## monoclinic In<sub>2</sub>SbSe<sub>2</sub> [C2/m, #12]
r²SCAN+rVV10 results
unit cell volume (20 atoms): 564.8 Å³

## rhombohedral Ba<sub>3</sub>Bi<sub>2</sub>Se<sub>6</sub> [R-3m, #166]
rVV10 results
volume of the conventional unit cell (hexagonal axes): 1105 Å³
number of formula units Z: 3